DFT results

With r2SCAN with HSE06 band edges, we obtain for the point defect P_S in Mg1 S1 (space group #160) (Wyckoff site 3a, x = 0, y = 0, z = 0.31) a no-phonon line energy for electron trapping by the defect in charge state 0 of 2.49 eV, a lattice relaxation energy for electron capture by the 0 charge state of 0.64 eV, an average phonon energy for electron capture in charge state 0 of 38 meV, a lower-bound estimate of the Huang–Rhys parameter S for electron trapping in charge state 0 of 16.7, a classical electron capture barrier for charge state 0 of 1.36 eV and a luminescence peak if a centre of charge 0 captures an electron radiatively of 1.86 eV. Calculations on the point defect F_O in C2 N2 O2 Sr1 (space group #161) (at (0.17, 0.42, 0.54) on the 18b Wyckoff position) with r2SCAN with HSE06 band edges (remark: further charges may be stable) yield a ZPL energy for hole capture by the -1 charge state of 2.93 eV, a lattice relaxation energy for hole capture by the -1 charge state of 1.66 eV, a ⟨ħω⟩ (h⁺ capture, initial q = -1) of 109 meV, a classical hole capture barrier from the configuration coordinate diagram (initial charge -1) of 0.24 eV, an emission peak energy for radiative hole capture in charge state -1 of 1.27 eV and a spectral width of the emission at T = 300 K (h⁺ capture, initial q = -1) of 1.01 eV. Calculations on the point defect Li_Ca in monoclinic CaGa2O4 (Wyckoff position 4e at (0.46, 0.24, 0.15)) with r2SCAN with HSE06 band edges yield a no-phonon line energy for electron trapping by the defect in charge state 0 of 3.63 eV, a lattice relaxation energy for electron capture by the 0 charge state of 1.77 eV, an average phonon energy for electron capture in charge state 0 of 52 meV, a lower-bound estimate of the Huang–Rhys parameter S for electron trapping in charge state 0 of 34.3, a classical electron capture barrier for charge state 0 of 0.49 eV and a luminescence peak if a centre of charge 0 captures an electron radiatively of 1.86 eV. Calculations on Ag vacancy in AgZn3InS5 (space group P1) (site 1a at 0 0 0) with r2SCAN with HSE06 band edges (remark: further charges may be stable) yield a no-phonon line energy for electron trapping by the defect in charge state 0 of 2.13 eV, a lattice relaxation energy for electron capture by the 0 charge state of 0.87 eV, an average phonon energy for electron capture in charge state 0 of 16 meV, a lower-bound estimate of the Huang–Rhys parameter S for electron trapping in charge state 0 of 55.1, a classical electron capture barrier for charge state 0 of 0.46 eV and a luminescence peak if a centre of charge 0 captures an electron radiatively of 1.27 eV. With r2SCAN with HSE06 band edges, we obtain for interstitial O in monoclinic WO3 (space group P21/c) (remark: further charges may be stable) a ZPL energy for hole capture by the 0 charge state of 1.59 eV, a lattice relaxation energy for hole capture by the 0 charge state of 1.18 eV, a ⟨ħω⟩ (h⁺ capture, initial q = 0) of 38 meV, a lower limit of the Huang-Rhys parameter for hole capture at q = 0 of 31.3 and a classical hole capture barrier from the configuration coordinate diagram (initial charge 0) of 0.04 eV. With r2SCAN with HSE06 band edges, we obtain for the point defect V_S in Al1 Cu1 S1 Se1 (space group #24) a ZPL energy for hole capture by the -1 charge state of 1.93 eV, a lattice relaxation energy for hole capture by the -1 charge state of 0.23 eV, a ⟨ħω⟩ (h⁺ capture, initial q = -1) of 27 meV, a lower limit of the Huang-Rhys parameter for hole capture at q = -1 of 8.2, a classical hole capture barrier from the configuration coordinate diagram (initial charge -1) of 3.21 eV and an emission peak energy for radiative hole capture in charge state -1 of 1.70 eV. Calculations on the point defect Ti_Al in Al2 C3 N6 (space group #167) with r2SCAN with HSE06 band edges yield a ZPL energy for hole capture by the 0 charge state of 2.27 eV, a lattice relaxation energy for hole capture by the 0 charge state of 0.64 eV, a ⟨ħω⟩ (h⁺ capture, initial q = 0) of 110 meV, a lower limit of the Huang-Rhys parameter for hole capture at q = 0 of 5.8, a classical hole capture barrier from the configuration coordinate diagram (initial charge 0) of 1.04 eV and an emission peak energy for radiative hole capture in charge state 0 of 1.63 eV. With r2SCAN with HSE06 band edges, we obtain for the point defect V_C in LiCa2C3H (space group #127) (Wyckoff position 2d (0, 0.5, 0)) a no-phonon line energy for electron trapping by the defect in charge state +2 of 1.04 eV, a lattice relaxation energy for electron capture by the +2 charge state of 0.55 eV, an average phonon energy for electron capture in charge state +2 of 106 meV, a lower-bound estimate of the Huang–Rhys parameter S for electron trapping in charge state +2 of 5.2 and a classical electron capture barrier for charge state +2 of 0.11 eV. Calculations on interstitial Ge in Sr3GeO5 (space group P4/ncc) with r2SCAN with HSE06 band edges (remark: further charges may be stable) yield a ZPL energy for hole capture by the 0 charge state of 2.68 eV, a lattice relaxation energy for hole capture by the 0 charge state of 1.51 eV, a ⟨ħω⟩ (h⁺ capture, initial q = 0) of 39 meV, an emission peak energy for radiative hole capture in charge state 0 of 1.17 eV and a spectral width of the emission at T = 300 K (h⁺ capture, initial q = 0) of 0.72 eV. Calculations on Se vacancy in SiAs4Se8 (space group F-43m) (site 16e at 0.62 0.62 0.62) with r2SCAN+rVV10 with HSE06 band edges (remark: further charges may be stable) yield a ZPL energy for hole capture by the +1 charge state of 0.54 eV, a lattice relaxation energy for hole capture by the +1 charge state of 0.66 eV, a ⟨ħω⟩ (h⁺ capture, initial q = +1) of 13 meV, a lower limit of the Huang-Rhys parameter for hole capture at q = +1 of 49.5 and a classical hole capture barrier from the configuration coordinate diagram (initial charge +1) of 0.01 eV. With r2SCAN with HSE06 band edges, we obtain for the point defect Cu_i in β-K2CO3 (space group #15) a ZPL energy for hole capture by the -1 charge state of 3.55 eV, a lattice relaxation energy for hole capture by the -1 charge state of 1.28 eV, a ⟨ħω⟩ (h⁺ capture, initial q = -1) of 38 meV, a lower limit of the Huang-Rhys parameter for hole capture at q = -1 of 33.7, a classical hole capture barrier from the configuration coordinate diagram (initial charge -1) of 1.01 eV and an emission peak energy for radiative hole capture in charge state -1 of 2.27 eV. Calculations on the point defect S_O in Li4 O5 U1 (space group #87) (8h site at (0.09, 0.71, 0)) with r2SCAN with HSE06 band edges yield a no-phonon line energy for electron trapping by the defect in charge state +1 of 3.04 eV, a lattice relaxation energy for electron capture by the +1 charge state of 0.69 eV, an average phonon energy for electron capture in charge state +1 of 65 meV, a lower-bound estimate of the Huang–Rhys parameter S for electron trapping in charge state +1 of 10.6, a classical electron capture barrier for charge state +1 of 2.01 eV and a luminescence peak if a centre of charge +1 captures an electron radiatively of 2.35 eV. With r2SCAN+rVV10 with HSE06 band edges, we obtain for N on Se's site in BaB2Se4 (space group Cc) (site 4a at 0.31 0.05 0.79) (remark: further charges may be stable) a no-phonon line energy for electron trapping by the defect in charge state 0 of 1.98 eV, a lattice relaxation energy for electron capture by the 0 charge state of 0.61 eV, an average phonon energy for electron capture in charge state 0 of 57 meV, a classical electron capture barrier for charge state 0 of 0.76 eV, a luminescence peak if a centre of charge 0 captures an electron radiatively of 1.36 eV and a PL FWHM (300 K, electron capture, initial charge 0) of 0.49 eV. With r2SCAN with HSE06 band edges, we obtain for the point defect Sb_Zn in schafarzikite-type ZnSb2O4 a no-phonon line energy for electron trapping by the defect in charge state +2 of 2.02 eV, a lattice relaxation energy for electron capture by the +2 charge state of 1.16 eV, an average phonon energy for electron capture in charge state +2 of 49 meV, a classical electron capture barrier for charge state +2 of 0.16 eV, a luminescence peak if a centre of charge +2 captures an electron radiatively of 0.86 eV and a PL FWHM (300 K, electron capture, initial charge +2) of 0.65 eV. With r2SCAN with HSE06 band edges, we obtain for the point defect Re_Mo in Mg2 Mo3 O8 (space group #186) (remark: further charges may be stable) a ZPL energy for hole capture by the 0 charge state of 1.01 eV, a lattice relaxation energy for hole capture by the 0 charge state of 0.37 eV, a ⟨ħω⟩ (h⁺ capture, initial q = 0) of 65 meV, a lower limit of the Huang-Rhys parameter for hole capture at q = 0 of 5.8, a classical hole capture barrier from the configuration coordinate diagram (initial charge 0) of 0.27 eV and an emission peak energy for radiative hole capture in charge state 0 of 0.64 eV. With r2SCAN+rVV10 with HSE06 band edges, we obtain for Co on Al's site in Sr3AlSb3 (space group Cmce) a no-phonon line energy for electron trapping by the defect in charge state 0 of 0.64 eV, a lattice relaxation energy for electron capture by the 0 charge state of 0.18 eV, an average phonon energy for electron capture in charge state 0 of 18 meV, a lower-bound estimate of the Huang–Rhys parameter S for electron trapping in charge state 0 of 10.1, a classical electron capture barrier for charge state 0 of 0.30 eV and a luminescence peak if a centre of charge 0 captures an electron radiatively of 0.46 eV. Calculations on N on O's site in tetragonal LaOF (space group P4/nmm) with r2SCAN with HSE06 band edges yield a no-phonon line energy for electron trapping by the defect in charge state 0 of 4.17 eV, a lattice relaxation energy for electron capture by the 0 charge state of 1.12 eV, an average phonon energy for electron capture in charge state 0 of 42 meV, a lower-bound estimate of the Huang–Rhys parameter S for electron trapping in charge state 0 of 26.5 and a luminescence peak if a centre of charge 0 captures an electron radiatively of 3.06 eV. Calculations on K on Ba's site in Ba4Ga2O7 (space group P21/c) (site 4e at 0.25 0.55 0.79) with r2SCAN with HSE06 band edges yield a no-phonon line energy for electron trapping by the defect in charge state 0 of 3.99 eV, a lattice relaxation energy for electron capture by the 0 charge state of 1.12 eV, an average phonon energy for electron capture in charge state 0 of 45 meV, a lower-bound estimate of the Huang–Rhys parameter S for electron trapping in charge state 0 of 25.0, a classical electron capture barrier for charge state 0 of 1.83 eV and a luminescence peak if a centre of charge 0 captures an electron radiatively of 2.87 eV. Calculations on the point defect Sn_i in O8 P2 Sn1 Sr1 (space group #15) with r2SCAN with HSE06 band edges (remark: further charges may be stable) yield a ZPL energy for hole capture by the 0 charge state of 3.33 eV, a lattice relaxation energy for hole capture by the 0 charge state of 1.44 eV, a ⟨ħω⟩ (h⁺ capture, initial q = 0) of 56 meV, a classical hole capture barrier from the configuration coordinate diagram (initial charge 0) of 0.61 eV, an emission peak energy for radiative hole capture in charge state 0 of 1.88 eV and a spectral width of the emission at T = 300 K (h⁺ capture, initial q = 0) of 0.75 eV. Calculations on Fe on Si's site in BaSiN2 (space group Cmce) with r2SCAN with HSE06 band edges yield a no-phonon line energy for electron trapping by the defect in charge state 0 of 2.59 eV, a lattice relaxation energy for electron capture by the 0 charge state of 0.74 eV, an average phonon energy for electron capture in charge state 0 of 81 meV and a luminescence peak if a centre of charge 0 captures an electron radiatively of 1.85 eV. With r2SCAN with HSE06 band edges, we obtain for interstitial N in SrSi7N10 (space group Pc) a ZPL energy for hole capture by the -1 charge state of 2.85 eV, a lattice relaxation energy for hole capture by the -1 charge state of 1.44 eV, a ⟨ħω⟩ (h⁺ capture, initial q = -1) of 77 meV, a classical hole capture barrier from the configuration coordinate diagram (initial charge -1) of 0.35 eV, an emission peak energy for radiative hole capture in charge state -1 of 1.41 eV and a spectral width of the emission at T = 300 K (h⁺ capture, initial q = -1) of 0.82 eV. Calculations on the point defect Al_i in WZ AlAs with r2SCAN with HSE06 band edges (remark: further charges may be stable) yield a no-phonon line energy for electron trapping by the defect in charge state +2 of 1.79 eV, a lattice relaxation energy for electron capture by the +2 charge state of 0.14 eV, an average phonon energy for electron capture in charge state +2 of 33 meV, a lower-bound estimate of the Huang–Rhys parameter S for electron trapping in charge state +2 of 4.3, a classical electron capture barrier for charge state +2 of 4.79 eV and a luminescence peak if a centre of charge +2 captures an electron radiatively of 1.65 eV. With r2SCAN with HSE06 band edges, we obtain for the point defect F_O in Ca3 O6 W1 (space group #148) (18f (0.03, 0.19, 0.4)) (remark: further charges may be stable) a ZPL energy for hole capture by the 0 charge state of 3.63 eV, a lattice relaxation energy for hole capture by the 0 charge state of 1.05 eV, a ⟨ħω⟩ (h⁺ capture, initial q = 0) of 78 meV, a lower limit of the Huang-Rhys parameter for hole capture at q = 0 of 13.5, a classical hole capture barrier from the configuration coordinate diagram (initial charge 0) of 1.58 eV and an emission peak energy for radiative hole capture in charge state 0 of 2.58 eV. With r2SCAN with HSE06 band edges, we obtain for the point defect Ga_Si in alpha-Si3N4 (Wyckoff 6c, x = 0.09, y = 0.83, z = 0.29) (remark: further charges may be stable) a no-phonon line energy for electron trapping by the defect in charge state 0 of 4.99 eV, a lattice relaxation energy for electron capture by the 0 charge state of 0.75 eV, an average phonon energy for electron capture in charge state 0 of 89 meV, a lower-bound estimate of the Huang–Rhys parameter S for electron trapping in charge state 0 of 8.4, a classical electron capture barrier for charge state 0 of 6.02 eV and a luminescence peak if a centre of charge 0 captures an electron radiatively of 4.24 eV. Calculations on Sr on Zr's site in Sr2Zr7O16 (space group R-3) (site 18f at 0.0 0.37 0.89) with r2SCAN with HSE06 band edges (remark: further charges may be stable) yield a no-phonon line energy for electron trapping by the defect in charge state -1 of 4.46 eV, a lattice relaxation energy for electron capture by the -1 charge state of 1.23 eV, an average phonon energy for electron capture in charge state -1 of 54 meV, a lower-bound estimate of the Huang–Rhys parameter S for electron trapping in charge state -1 of 22.8, a classical electron capture barrier for charge state -1 of 2.13 eV and a luminescence peak if a centre of charge -1 captures an electron radiatively of 3.24 eV. With r2SCAN with HSE06 band edges, we obtain for the point defect C_O in monoclinic ZrO2 (space group #14) (Wyckoff position 4e at (0.43, 0.17, 0.66)) (remark: further charges may be stable) a no-phonon line energy for electron trapping by the defect in charge state +4 of 2.82 eV, a lattice relaxation energy for electron capture by the +4 charge state of 1.09 eV, an average phonon energy for electron capture in charge state +4 of 90 meV, a lower-bound estimate of the Huang–Rhys parameter S for electron trapping in charge state +4 of 12.0 and a luminescence peak if a centre of charge +4 captures an electron radiatively of 1.73 eV. With r2SCAN with HSE06 band edges, we obtain for Cd vacancy in Na6CdCl8 (space group Fm-3m) a no-phonon line energy for electron trapping by the defect in charge state -1 of 2.74 eV, a lattice relaxation energy for electron capture by the -1 charge state of 1.81 eV, an average phonon energy for electron capture in charge state -1 of 25 meV, a lower-bound estimate of the Huang–Rhys parameter S for electron trapping in charge state -1 of 71.5, a classical electron capture barrier for charge state -1 of 0.12 eV and a luminescence peak if a centre of charge -1 captures an electron radiatively of 0.94 eV. With r2SCAN with HSE06 band edges, we obtain for F on O's site in In2Ti2O7 (space group C2/m) (site 2c at 0 0 0.5) (remark: further charges may be stable) a ZPL energy for hole capture by the 0 charge state of 3.89 eV, a lattice relaxation energy for hole capture by the 0 charge state of 0.85 eV, a ⟨ħω⟩ (h⁺ capture, initial q = 0) of 82 meV, a lower limit of the Huang-Rhys parameter for hole capture at q = 0 of 10.4, a classical hole capture barrier from the configuration coordinate diagram (initial charge 0) of 2.73 eV and an emission peak energy for radiative hole capture in charge state 0 of 3.04 eV. Calculations on the point defect V_O in O2 Sc1 Se1 Y1 (space group #11) (Wyckoff position 2e at (0.97, 0.25, 0.1)) with r2SCAN with HSE06 band edges (remark: further charges may be stable) yield a ZPL energy for hole capture by the +1 charge state of 1.87 eV, a ⟨ħω⟩ (h⁺ capture, initial q = +1) of 44 meV and a classical hole capture barrier from the configuration coordinate diagram (initial charge +1) of 0.11 eV. Calculations on interstitial Li in CrO3 (space group Ama2) with r2SCAN+rVV10 with HSE06 band edges (remark: further charges may be stable) yield a ZPL energy for hole capture by the 0 charge state of 2.36 eV, a lattice relaxation energy for hole capture by the 0 charge state of 0.51 eV, a ⟨ħω⟩ (h⁺ capture, initial q = 0) of 91 meV, a classical hole capture barrier from the configuration coordinate diagram (initial charge 0) of 1.68 eV, an emission peak energy for radiative hole capture in charge state 0 of 1.85 eV and a spectral width of the emission at T = 300 K (h⁺ capture, initial q = 0) of 0.52 eV. Calculations on the point defect Si_B in B3 H12 Y1 (space group #226) with r2SCAN with HSE06 band edges yield a ZPL energy for hole capture by the 0 charge state of 4.71 eV, a lattice relaxation energy for hole capture by the 0 charge state of 1.83 eV, a ⟨ħω⟩ (h⁺ capture, initial q = 0) of 106 meV, a lower limit of the Huang-Rhys parameter for hole capture at q = 0 of 17.3, a classical hole capture barrier from the configuration coordinate diagram (initial charge 0) of 1.13 eV and an emission peak energy for radiative hole capture in charge state 0 of 2.88 eV. With r2SCAN with HSE06 band edges, we obtain for In on Cd's site in CsRb2CdH5 (space group I4/mcm) a ZPL energy for hole capture by the 0 charge state of 2.75 eV, a lattice relaxation energy for hole capture by the 0 charge state of 1.68 eV, a ⟨ħω⟩ (h⁺ capture, initial q = 0) of 96 meV, a classical hole capture barrier from the configuration coordinate diagram (initial charge 0) of 0.17 eV, an emission peak energy for radiative hole capture in charge state 0 of 1.07 eV and a spectral width of the emission at T = 300 K (h⁺ capture, initial q = 0) of 0.97 eV.